InN, -1.5% biaxial strain in the (10-10) plane by PET-OMAD-S (machine-learned potential) → elastic strain energy 4.551 meV/atom, average in-plane stress (σxx + σyy)/2 (tensile > 0) -3.136 GPa